O3-NaVS2 in R-3m | LDA | total magnetic moment per formula unit 2.00 μB
LiFe6SiGe3 in No. 160 | GGA-PBEsol (remark: another spin order may be lower) | total magnetic moment per formula unit 9.09 μB
Li2MnCoAs2 in No. 115 | LDA (remark: doubtful; another spin order may be lower) | total magnetic moment per formula unit 1.22 μB
monoclinic NaSbS2 | rev-vdW-DF2 | total magnetic moment per formula unit 0.00 μB
Sn2SF2 in No. 44 | rev-vdW-DF2 | total magnetic moment per formula unit 0.00 μB
Ca4CoNi3O4 in No. 69 | GGA-PBEsol (remark: another spin order may be lower) | total magnetic moment per formula unit 1.06 μB
Mo3Fe3SnGe in No. 6 | r²SCAN (remark: another spin order may be lower) | total magnetic moment per formula unit 7.30 μB
Li3Cd2SbO6 in No. 12 | r²SCAN | total magnetic moment per formula unit 0.00 μB